1. stannite-type CuZn2GaS4: full matrix elements in PBEsol, on HSE06's bands μe from full e–ph matrix elements 570 cm² V⁻¹ s⁻¹